We ran r²SCAN+rVV10 on Rb6RaI8 in Fm-3m and found that its energy above the convex hull is 32 meV per atom, its atomization energy per atom is 2.97 eV atom⁻¹, its density is 3.72 g cm⁻³ and its formation energy E_f calculated with spin–orbit coupling (SOC) is -1.735 eV atom⁻¹.

When Sr2GeO4 in Pna21 is calculated with r2SCAN meta-GGA, the energy above the convex hull is 0.0 meV per atom, the atomization energy per atom is 5.44 eV atom⁻¹ and the density is 4.96 g cm⁻³.

When RbPbAsO4 in P21/m is calculated with r2SCAN meta-GGA, the energy above the convex hull is 0.0 meV per atom, the atomization energy per atom is 4.16 eV atom⁻¹, the density is 5.25 g cm⁻³ and the formation energy E_f calculated with spin–orbit coupling (SOC) is -1.580 eV atom⁻¹.

We ran r²SCAN+U+rVV10 on MgVBr4 in P2/m and found that its energy above the convex hull is 0.0 meV per atom and its density is 4.20 g cm⁻³.

When K2TlRuBr6 in P-1 is calculated with r²SCAN+rVV10, the energy above the convex hull is 55 meV per atom, the atomization energy per atom is 3.08 eV atom⁻¹, the density is 4.44 g cm⁻³ and the formation energy E_f calculated with spin–orbit coupling (SOC) is -1.084 eV atom⁻¹.

When CoSb2O3I2 in P-1 is calculated with r²SCAN+U+rVV10, the energy above the convex hull is 0.0 meV per atom, the density is 5.37 g cm⁻³ and the formation energy E_f calculated with spin–orbit coupling (SOC) is -1.074 eV atom⁻¹.

When K6IBr5 in C2/m is calculated with r²SCAN+rVV10, the energy above the convex hull is 5 meV per atom, the atomization energy per atom is 3.13 eV atom⁻¹, the density is 2.90 g cm⁻³ and the formation energy E_f calculated with spin–orbit coupling (SOC) is -1.922 eV atom⁻¹.

When GaSF in Pmn21 is calculated with r²SCAN+rVV10, the energy above the convex hull is 141 meV per atom, the atomization energy per atom is 3.95 eV atom⁻¹ and the density is 3.53 g cm⁻³.